First-principles data

DFT (PBE) gives PdBi in R-3m a volume of the conventional unit cell (hexagonal axes) of 296.2 Å³, a number of formula units Z of 6 and a volume per atom of 24.68 Å³.
r2SCAN meta-GGA gives ilmenite-type LiNbO3 in R-3 a volume of the conventional unit cell (hexagonal axes, Z = 6) of 334.1 Å³.
r2SCAN meta-GGA predicts that NZr6 in R-3 has a volume of the conventional unit cell (hexagonal axes) of 433.0 Å³ and a number of atoms in the cell of 21.
MACE-MPA-0 (machine-learned potential) predicts that Sr3Al2O6 in I4/mmm has a volume of the conventional unit cell of 291.3 Å³, a number of atoms in the cell of 22 and a volume per atom of 13.24 Å³.
DFT (PBEsol) gives Fe2SeTe in Pmmn a volume of the conventional unit cell of 127.6 Å³, a number of formula units Z of 2 and a volume per atom of 15.95 Å³.
r2SCAN+rVV10 gives wurtz-stannite AgCd2GaS4 a volume of the conventional unit cell (Z = 2) of 370.1 Å³ and a volume per atom of 23.13 Å³.
r2SCAN+rVV10 gives I6LaLi3 in C2 a volume of the conventional unit cell of 688.0 Å³ and a number of atoms in the cell of 20.
r2SCAN+rVV10 predicts that C3H10CdNO7P in Cc has a volume of the conventional unit cell of 793.0 Å³, a number of atoms in the cell of 92 and a volume per atom of 8.620 Å³.
RPBE predicts that ordered Mg0.75Cd0.25 in Pm-3m has a volume of the conventional unit cell (4 atoms) of 90.89 Å³.
MS2 gives rock-salt ThN in Fm-3m a volume of the conventional unit cell (Z = 4) of 135.0 Å³ and a volume per atom of 16.87 Å³.
LAK gives AlCuS2 in R3m a volume of the conventional unit cell (hexagonal axes) of 230.6 Å³ and a number of atoms in the cell of 12.
r2SCAN meta-GGA predicts that SrCr5S8 in Cm has a volume of the conventional unit cell (Z = 2) of 509.0 Å³ and a volume per atom of 18.18 Å³.
DFT (PBE) gives As4Co3Rh3Sr in P-6m2 a volume of the conventional unit cell of 166.7 Å³ and a number of atoms in the cell of 11.
MACE-MPA-0 (machine-learned potential) predicts that B19 AuTi has a volume of the conventional unit cell (Z = 2) of 68.06 Å³ and a volume per atom of 17.02 Å³.
r2SCAN meta-GGA predicts that Tl6IO12 in R-3 has a volume of the conventional unit cell (hexagonal axes, 57 atoms) of 798.0 Å³ and a volume per atom of 14.00 Å³.
DFT (PBE) gives Fe2Ge2Mn in Pbcm a volume of the conventional unit cell (Z = 4) of 267.2 Å³.
HSE06 hybrid DFT predicts that Au2Ti in I4/mmm (remark: doubtful) has a volume of the conventional unit cell (Z = 2) of 101.8 Å³.
r2SCAN-L gives Ni3S2 in R32 a volume of the conventional unit cell (hexagonal axes, Z = 3) of 200.3 Å³ and a volume per atom of 13.36 Å³.
SevenNet-0 (machine-learned potential) predicts that CaIn2O4 in Cmcm has a volume of the conventional unit cell (Z = 4) of 368.0 Å³ and a volume per atom of 13.14 Å³.
rev-vdW-DF2 predicts that Cl4Cr4OS3 in Pmm2 has a volume of the conventional unit cell (Z = 1) of 227.8 Å³ and a volume per atom of 18.98 Å³.
DFT (PBEsol) gives BaSr4Zn2HfN6 in P4/nmm a volume of the conventional unit cell (Z = 2) of 521.4 Å³ and a volume per atom of 18.62 Å³.
PET-OMat-S (machine-learned potential) predicts that SeTi in Pnma has a volume of the conventional unit cell (8 atoms) of 140.6 Å³.
r2SCAN meta-GGA predicts that AlHfMo in Amm2 has a volume of the conventional unit cell of 420.2 Å³ and a number of atoms in the cell of 24.
r2SCAN meta-GGA gives Sr2Ge in Fm-3m a volume of the conventional unit cell (Z = 4) of 447.4 Å³.